DFT results

tetragonal Ti4VCo5 (P4/mmm, No. 123) by r2SCAN meta-GGA => field gradient Vzz (V) -0.18 ×10²¹ V/m², field gradient's asymmetry (V) 0.00, quadrupole coupling size (V) 0.225 MHz, highest NQR line (V) 0.048 MHz
tetragonal BiInSnO6 (P4_2nm, No. 102) by r2SCAN meta-GGA => field gradient Vzz (Bi) -11.7 ×10²¹ V/m², field gradient's asymmetry (Bi) 0.97, quadrupole coupling size (Bi) 119 MHz, highest NQR line (Bi) 18.2 MHz, field gradient Vzz (In) 6.64 ×10²¹ V/m², field gradient's asymmetry (In) 0.29
tetragonal Ba2RhPtGa (P4/nmm, No. 129) by r2SCAN meta-GGA => field gradient Vzz (Rh) 6.64 ×10²¹ V/m², field gradient's asymmetry (Rh) 0.00, field gradient Vzz (Ga) 1.67 ×10²¹ V/m², field gradient's asymmetry (Ga) 0.00, quadrupole coupling size (Ga) 6.89 MHz, highest NQR line (Ga) 3.45 MHz
tetragonal BaGaAsF (P4/nmm, No. 129) by r2SCAN meta-GGA => field gradient Vzz (Ba) 5.84 ×10²¹ V/m², field gradient's asymmetry (Ba) 0.00, quadrupole coupling size (Ba) 33.4 MHz, highest NQR line (Ba) 16.7 MHz, field gradient Vzz (Ga) -1.56 ×10²¹ V/m², field gradient's asymmetry (Ga) 0.00
BaIn (Pmma) by r2SCAN meta-GGA => field gradient Vzz (Ba) -3.06 ×10²¹ V/m², field gradient's asymmetry (Ba) 0.59, quadrupole coupling size (Ba) 17.4 MHz, highest NQR line (Ba) 9.21 MHz, field gradient Vzz (In) 5.63 ×10²¹ V/m², field gradient's asymmetry (In) 0.89
hexagonal Sr4Mg3F14 (P-62m, No. 189) by r2SCAN meta-GGA => field gradient Vzz (Mg) 2.01 ×10²¹ V/m², field gradient's asymmetry (Mg) 0.28, quadrupole coupling size (Mg) 9.66 MHz, highest NQR line (Mg) 2.85 MHz
triclinic C6H7NO2 (P-1, No. 2) by r2SCAN+rVV10 => field gradient Vzz (N) -8.28 ×10²¹ V/m², field gradient's asymmetry (N) 0.24, quadrupole coupling size (N) 4.09 MHz, highest NQR line (N) 3.32 MHz
triclinic Rb4PoO5 (P-1, No. 2) by r2SCAN meta-GGA => field gradient Vzz (Po) -19.8 ×10²¹ V/m², field gradient's asymmetry (Po) 0.81
Tl2CdSe4 (I-4) by r2SCAN+rVV10 => field gradient Vzz (Cd) -1.45 ×10²¹ V/m², field gradient's asymmetry (Cd) 0.00, field gradient Vzz (Se) -18.4 ×10²¹ V/m², field gradient's asymmetry (Se) 0.55
Tm6UO12 (R-3) by r2SCAN meta-GGA => field gradient Vzz (U) 60.2 ×10²¹ V/m², field gradient's asymmetry (U) 0.00
Rh2Al (Pnma) by r2SCAN meta-GGA => field gradient Vzz (Al) 1.31 ×10²¹ V/m², field gradient's asymmetry (Al) 0.25, quadrupole coupling size (Al) 4.63 MHz, highest NQR line (Al) 1.37 MHz
tetragonal Ba4SnSb4 (P4_2/nmc, No. 137) by r2SCAN+rVV10 => field gradient Vzz (Ba) -3.90 ×10²¹ V/m², field gradient's asymmetry (Ba) 0.37, quadrupole coupling size (Ba) 22.2 MHz, highest NQR line (Ba) 11.4 MHz, field gradient Vzz (Sn) 0.099 ×10²¹ V/m², field gradient's asymmetry (Sn) 0.00
tetragonal Tl2BaTa2O7 (I4/mmm, No. 139) by r2SCAN meta-GGA => field gradient Vzz (Tl) 6.70 ×10²¹ V/m², field gradient's asymmetry (Tl) 0.00, field gradient Vzz (Ba) 2.22 ×10²¹ V/m², field gradient's asymmetry (Ba) 0.00, quadrupole coupling size (Ba) 12.7 MHz, highest NQR line (Ba) 6.33 MHz
orthorhombic CsTl2AgTe2 (Pmc2_1, No. 26) by r2SCAN+rVV10 => field gradient Vzz (Cs) -8.39 ×10²¹ V/m², field gradient's asymmetry (Cs) 0.59, quadrupole coupling size (Cs) 0.696 MHz, highest NQR line (Cs) 0.144 MHz, field gradient Vzz (Ag) 13.6 ×10²¹ V/m², field gradient's asymmetry (Ag) 0.03
tetragonal La2Ni4ZnAs3 (P-4m2, No. 115) by r2SCAN meta-GGA => field gradient Vzz (La) -2.94 ×10²¹ V/m², field gradient's asymmetry (La) 0.88, quadrupole coupling size (La) 14.6 MHz, highest NQR line (La) 2.87 MHz, field gradient Vzz (Zn) -0.88 ×10²¹ V/m², field gradient's asymmetry (Zn) 0.00
CaZn2N2 (P-3m1) by r2SCAN meta-GGA => field gradient Vzz (Ca) -1.02 ×10²¹ V/m², field gradient's asymmetry (Ca) 0.00, quadrupole coupling size (Ca) 1.00 MHz, highest NQR line (Ca) 0.215 MHz, field gradient Vzz (Zn) 4.64 ×10²¹ V/m², field gradient's asymmetry (Zn) 0.00
tetragonal Li3CuAt4 (I-42m, No. 121) by r2SCAN+rVV10 => field gradient Vzz (Cu) 0.022 ×10²¹ V/m², field gradient's asymmetry (Cu) 0.00, quadrupole coupling size (Cu) 0.119 MHz, highest NQR line (Cu) 0.059 MHz, field gradient Vzz (At) 28.5 ×10²¹ V/m², field gradient's asymmetry (At) 0.08
cubic Ba2ScTeO6 (Fm-3m, No. 225) by r2SCAN meta-GGA => field gradient Vzz (Ba) 0.00 ×10²¹ V/m², field gradient Vzz (Sc) 0.00 ×10²¹ V/m², field gradient Vzz (Te) 0.00 ×10²¹ V/m², field gradient Vzz (O) 8.30 ×10²¹ V/m², field gradient's asymmetry (O) 0.00, quadrupole coupling size (O) 5.14 MHz
cubic NaSr2TcH6 (Fm-3m, No. 225) by r2SCAN meta-GGA => field gradient Vzz (Na) 0.00 ×10²¹ V/m², field gradient Vzz (Sr) 0.00 ×10²¹ V/m², field gradient Vzz (Tc) 0.00 ×10²¹ V/m², field gradient Vzz (H) 1.00 ×10²¹ V/m², field gradient's asymmetry (H) 0.00, quadrupole coupling size (H) 0.069 MHz
Ho4Sb3 (I-43d) by r2SCAN+rVV10 => field gradient Vzz (Sb) 8.10 ×10²¹ V/m², field gradient's asymmetry (Sb) 0.00, quadrupole coupling size (Sb) 106 MHz, highest NQR line (Sb) 31.9 MHz
hexagonal YCu3Ga2 (P6_3/mmc, No. 194) by r2SCAN meta-GGA => field gradient Vzz (Y) -2.79 ×10²¹ V/m², field gradient's asymmetry (Y) 0.00, field gradient Vzz (Ga) 2.20 ×10²¹ V/m², field gradient's asymmetry (Ga) 0.00, quadrupole coupling size (Ga) 9.08 MHz, highest NQR line (Ga) 4.54 MHz
triclinic FrRh(SO4)2 (P-1, No. 2) by r2SCAN meta-GGA => field gradient Vzz (Fr) 14.7 ×10²¹ V/m², field gradient's asymmetry (Fr) 0.61, field gradient Vzz (Rh) -2.09 ×10²¹ V/m², field gradient's asymmetry (Rh) 0.37, field gradient Vzz (S) -2.39 ×10²¹ V/m², field gradient's asymmetry (S) 0.12
monoclinic NaMo2O2(PO4)(P2O7) (P2_1/c, No. 14) by r2SCAN+U => field gradient Vzz (Na) 0.99 ×10²¹ V/m², field gradient's asymmetry (Na) 0.30, quadrupole coupling size (Na) 2.50 MHz, highest NQR line (Na) 1.27 MHz
Sc3MoMn8 (P1) by r2SCAN meta-GGA => field gradient Vzz (Mo) 2.22 ×10²¹ V/m², field gradient's asymmetry (Mo) 0.91, quadrupole coupling size (Mo) 1.18 MHz, highest NQR line (Mo) 0.317 MHz